| Formula | Space group | System | measured | Theory | Remark | Result |
|---|---|---|---|---|---|---|
| YCu2Ge | Cmcm | - | - | r2SCAN | - | hull distance 114 meV atom⁻¹; cohesive energy E_c 4.41 eV per atom; density of states at the Fermi level 0.46 per eV per atom; bare linear specific-heat coefficient γ_b 4.32 mJ/(mol K²); density 7.15 g/cm^3 |
| ZrNb2Al | P4/mmm | - | - | PBEsol+DMFT | - | electronic specific-heat coefficient γ 11.600 mJ/(mol K²) |
| RuW7S16 | Cm | - | - | r2SCAN+rVV10, harmonic, at constant volume | relaxed again to a volume 8% larger than its try's | r²SCAN-calculated harmonic lattice heat capacity C_v at 298 K 506 J/(mol K) |
| amorphous Si64H25C11 at 2.160 g/cm³ | - | - | - | r2SCAN+rVV10 | a learned potential made the glass; the alloy has partly unmixed | phonon entropy at 300 K 1.85 k_B per atom; zero-point energy 118 meV atom⁻¹ |
| Ba2ZnSnS5 | Cmc21 | - | - | r2SCAN+rVV10 | - | constant-volume heat capacity at 50 K 68.4 J/(mol K); constant-volume heat capacity at 100 K 137.7 J/(mol K); constant-volume heat capacity at 200 K 193.5 J/(mol K); constant-volume heat capacity at 298 K 209.7 J/(mol K); constant-volume heat capacity at 600 K 220.5 J/(mol K); constant-volume heat capacity at 1000 K 223.2 J/(mol K) |
| copper antimony ditelluride (CuSbTe2) | Pnma | - | - | r2SCAN+rVV10 | - | constant-volume heat capacity at 50 K 50.0 J/(mol K); constant-volume heat capacity at 100 K 79.6 J/(mol K); constant-volume heat capacity at 200 K 93.6 J/(mol K); constant-volume heat capacity at 298 K 96.8 J/(mol K); constant-volume heat capacity at 600 K 99.2 J/(mol K); constant-volume heat capacity at 1000 K 99.6 J/(mol K) |
| CuCrHfS4 | Imma | - | - | r2SCAN | - | constant-volume heat capacity at 50 K 35.7 J/(mol K); constant-volume heat capacity at 100 K 85.4 J/(mol K); constant-volume heat capacity at 200 K 139.3 J/(mol K); constant-volume heat capacity at 298 K 156.8 J/(mol K); constant-volume heat capacity at 600 K 170.1 J/(mol K); constant-volume heat capacity at 1000 K 172.9 J/(mol K) |
| Tm3Fe4Ge4 | Immm | - | - | r2SCAN | - | hull distance 26 meV atom⁻¹; density of states at the Fermi level 0.55 per eV per atom; bare linear specific-heat coefficient γ_b 14.3 mJ/(mol K²); density 9.01 g/cm^3; total magnetic moment without the 4f contribution 0.00 μB per formula unit |
| TaNb3C2As2 | P3m1 | - | - | r2SCAN | - | hull distance 24 meV atom⁻¹; cohesive energy E_c 6.76 eV per atom; density of states at the Fermi level 0.33 per eV per atom; bare linear specific-heat coefficient γ_b 6.16 mJ/(mol K²); density 9.18 g/cm^3; DFT+SOC formation energy -0.733 eV per atom |
| SrCo2As2 | I4/mmm | - | - | PBEsol+DMFT | - | electronic specific-heat coefficient γ 26.730 mJ/(mol K²) |
| VPd5Cu2 | Pbam | - | - | r2SCAN | - | hull distance 28 meV atom⁻¹; cohesive energy E_c 4.29 eV per atom; density of states at the Fermi level 0.58 per eV per atom; bare linear specific-heat coefficient γ_b 10.96 mJ/(mol K²); density 10.54 g/cm^3 |
| Au5Sn | R32 | - | density = 16300 kg/m³, or 16.3 g/cm³ (ζ'), formation enthalpy = -34.8 kJ/mol (ζ′, hcp) | r2SCAN | - | hull distance 35 meV atom⁻¹; cohesive energy E_c 3.40 eV per atom; density of states at the Fermi level 0.28 per eV per atom; bare linear specific-heat coefficient γ_b 3.90 mJ/(mol K²); density 16.6 g/cm^3; DFT+SOC formation energy -0.001 eV per atom |
| RbTbZnTe3 | Cmcm | - | - | r2SCAN+rVV10 | - | constant-volume heat capacity at 50 K 83.4 J/(mol K); constant-volume heat capacity at 100 K 124.8 J/(mol K); constant-volume heat capacity at 200 K 142.8 J/(mol K); constant-volume heat capacity at 298 K 146.4 J/(mol K); constant-volume heat capacity at 600 K 148.8 J/(mol K); constant-volume heat capacity at 1000 K 149.4 J/(mol K) |
| hexagonal vanadium disilicide | - | - | band gap = 0 eV (a metal, no gap), Sommerfeld coefficient = 6.06 mJ/(mol K²) (low-temperature specific heat) | PBEsol+DMFT at 600 K with a fixed double counting, paramagnetic | - | PM-state E_gap (DMFT) 0.0 eV; DMFT mass enhancement 1.23; Sommerfeld coefficient γ per formula unit from DMFT 7.1 mJ/(mol K²); DMFT instantaneous local magnetic moment 1.833 μ_B; DMFT local moment m_loc on long timescales 0.23 μ_B |
| Ca3Au4Zn4 | Immm | - | - | r2SCAN | - | hull distance 25 meV atom⁻¹; cohesive energy E_c 2.94 eV per atom; density of states at the Fermi level 0.41 per eV per atom; bare linear specific-heat coefficient γ_b 10.6 mJ/(mol K²); density 8.36 g/cm^3; DFT+SOC formation energy -0.607 eV per atom |
| Rb3LiZn2F9 | P-3m1 | - | - | r2SCAN | - | hull distance 3 meV atom⁻¹; cohesive energy E_c 3.70 eV per atom; density of states at the Fermi level 0.20 per eV per atom; bare linear specific-heat coefficient γ_b 7.2 mJ/(mol K²); density 4.59 g/cm^3 |
| Sr2Ag3AuGa4 | P-4m2 | - | - | r2SCAN | - | hull distance 54 meV atom⁻¹; cohesive energy E_c 3.08 eV per atom; density of states at the Fermi level 0.43 per eV per atom; bare linear specific-heat coefficient γ_b 10.2 mJ/(mol K²); density 7.45 g/cm^3; DFT+SOC formation energy -0.392 eV per atom |
| YTiAg4 | Cmmm | in the YScAg4 lattice | - | PBEsol+DMFT | - | electronic specific-heat coefficient γ 24.336 mJ/(mol K²) |
| Ca2PbSnSi2O10 | P-1 | - | - | r2SCAN, harmonic, at constant volume | - | r²SCAN-calculated harmonic lattice heat capacity C_v at 298 K 285 J/(mol K) |
| La2TaRh3As4 | P-4m2 | - | - | r2SCAN | - | hull distance 128 meV atom⁻¹; cohesive energy E_c 5.34 eV per atom; density of states at the Fermi level 0.39 per eV per atom; bare linear specific-heat coefficient γ_b 9.1 mJ/(mol K²); density 9.20 g/cm^3; DFT+SOC formation energy -0.974 eV per atom |
| Mg3La4Co2 | P2/m | (1 1 0) surface plane, slab thickness = 6.6 Å | - | PBEsol+DMFT | - | electronic specific-heat coefficient γ 22.311 mJ/(mol K²) |
| Zr2Ni2GeSi | P4mm | on the lattice of Nb2Ni2GeSi | - | PBEsol+DMFT | - | electronic specific-heat coefficient γ 12.246 mJ/(mol K²) |
| Sr3Si2B6O16 | P-1 | - | - | r2SCAN | - | phonon entropy S_ph(50 K) 22 J/(mol K); phonon entropy S_ph(100 K) 86 J/(mol K); phonon entropy S_ph(200 K) 230 J/(mol K); phonon entropy S_ph(298 K) 362 J/(mol K); phonon entropy S_ph(600 K) 697 J/(mol K); phonon entropy S_ph(1000 K) 999 J/(mol K) |
| Fe51Co34B15 amorphous alloy | - | - | - | r2SCAN | a learned potential made the glass | phonon entropy at 300 K 3.13 k_B per atom; zero-point energy 46.0 meV atom⁻¹ |